DFT results

At the DFT (PBEsol) level, monoclinic Cd3ZnTe3Se (Cm) shows a bulk modulus of 47 GPa.
At the r2SCAN meta-GGA level, orthorhombic ZrCuGaAl (Pmmm) shows a bulk modulus of 121 GPa.
At the r2SCAN meta-GGA level, orthorhombic NiP2 (Pnnm) shows a bulk modulus of 153 GPa.
At the r²SCAN+rVV10 level, tetragonal La4YSe5 (I4/m) shows a bulk modulus of 78 GPa.
According to MACE-MPA-0 (machine-learned potential), TiTaGe (I4/mmm) has a bulk modulus of 153 GPa.
At the PET-OMat-S (machine-learned potential) level, Au2In2BiSb (P-4m2) shows a bulk modulus of 61 GPa.
According to PET-OMAD-S (machine-learned potential), tetragonal BaPdTe (I41md) has a bulk modulus of 55 GPa.
At the r2SCAN meta-GGA level, Ba2SrAl2Ge2 (Immm) shows a bulk modulus of 36 GPa.
At the r2SCAN meta-GGA level, cubic YRhTe (F-43m) shows a bulk modulus of 106 GPa.
According to r²SCAN+rVV10, trigonal TlNbO2F2 (P31m) has a bulk modulus of 42 GPa.
According to r2SCAN meta-GGA, tetragonal LaMnIrSi2 (I-4m2) has a bulk modulus of 129 GPa.
At the r2SCAN meta-GGA level, orthorhombic TiTa2Nb2B6 (Cmmm) shows a bulk modulus of 281 GPa.
According to r2SCAN meta-GGA, rhombohedral LiHoS2 (R-3m) has a bulk modulus of 53 GPa.
According to DFT (PBEsol), AcAgOTe (P4/nmm) has a bulk modulus of 66 GPa.
At the r²SCAN+U level, monoclinic Sr2FeAl3O8 (P21) shows a bulk modulus of 77 GPa.
At the r2SCAN meta-GGA level, PdIr7Si4 (I-42m) shows a bulk modulus of 261 GPa.
According to r2SCAN meta-GGA, monoclinic Cu29Be3Ge4 (Cm) has a bulk modulus of 153 GPa.
At the DFT (PBEsol) level, Y2NiAs2 (P63/mmc) shows a bulk modulus of 103 GPa.
At the r2SCAN meta-GGA level, orthorhombic Ba3NbF10 (Cmcm) shows a bulk modulus of 68 GPa.
According to r2SCAN meta-GGA, rhombohedral Y3ZrAl8 (R3m) has a bulk modulus of 93 GPa.
According to r2SCAN meta-GGA, tetragonal Nb5GaSn2 (I4/mcm) has a bulk modulus of 168 GPa.
According to r2SCAN meta-GGA, orthorhombic ZrGe2 (Cmcm) has a bulk modulus of 117 GPa.
According to r2SCAN meta-GGA, W35C37 (P-6m2) has a bulk modulus of 398 GPa.
At the r²SCAN+U level, orthorhombic K2LiFeO3 (Cmme) shows a bulk modulus of 61 GPa.
According to DFT (PBEsol), tetragonal Pd2AuIn (P4/mmm) has a bulk modulus of 167 GPa.
According to r2SCAN meta-GGA, monoclinic Ba2PtGa (P21/m) has a bulk modulus of 32 GPa.
At the r2SCAN meta-GGA level, orthorhombic Sc3Ni2Si3 (Cmcm) shows a bulk modulus of 130 GPa.
At the r²SCAN+rVV10 level, orthorhombic Cs6Li5AlAs2Te2Se2 (Pccm) shows a bulk modulus of 21 GPa.
At the r2SCAN meta-GGA level, rhombohedral YZr3N4 (R-3m) shows a bulk modulus of 239 GPa.
According to r2SCAN meta-GGA, NdTmS3 (P21/m) has a bulk modulus of 84 GPa.
At the r2SCAN meta-GGA level, orthorhombic Ni5GaAs2 (Immm) shows a bulk modulus of 171 GPa.
At the r2SCAN meta-GGA level, tetragonal CaTa2Ir2 (I4/mmm) shows a bulk modulus of 163 GPa.